DFT results

HSE06+SOC run on CuPt-ordered GaAlAs2 finished: undoped Seebeck coefficient with scattering by density of states (900 K) = -881 μV/K
r²SCAN run on tetragonal Zr2CrIr2CuAl2 in P-4m2 finished: sizes of spin moments (with spin-orbit coupling, Cr) = 3.19 μB, net spin moment (with spin-orbit coupling) = 3.00 μB per formula unit
WC run on cubic Cu6SnO8 in Fm-3m, under 6 GPa finished: density of states within about 0.4 eV of the Fermi level = 0.426 states/eV per atom
r²SCAN+rVV10 with HSE06 band edges run on orthorhombic HgCd2Te2Se in Cmc21, Hg-site vacancy, growth conditions giving the lowest defect formation energy finished: formation energy with Fermi level in mid gap = 1.37 eV
PBEsol+DMFT run on MoAs in P-6m2, -1% uniaxial strain along [0001] finished: largest lasting moment of a d shell in the paramagnet = 0.053 μB, largest instantaneous moment of a d shell = 1.746 μB, mass enhancement of the quasiparticles = 1.114
r²SCAN run on triclinic Sc4Zr3O12 in P1 finished: elastic constant (C45) = -8.4 GPa, elastic constant (C46) = -0.8 GPa, elastic constant (C56) = 0.2 GPa
r²SCAN+rVV10 run on hexagonal Sr2NiCuSb2 in P-6m2 finished: permittivity at 633 nm (ε1) = 5.3, permittivity at 633 nm (ε2) = 8.5
r²SCAN+U+rVV10 run on CdCl2-type CoCl2 finished: vibrational free energy (50 K) = 34 meV/atom, vibrational free energy (100 K) = 30 meV/atom, vibrational free energy (200 K) = 14 meV/atom, vibrational free energy (298 K) = -14 meV/atom, vibrational free energy (600 K) = -141 meV/atom, vibrational free energy (1000 K) = -369 meV/atom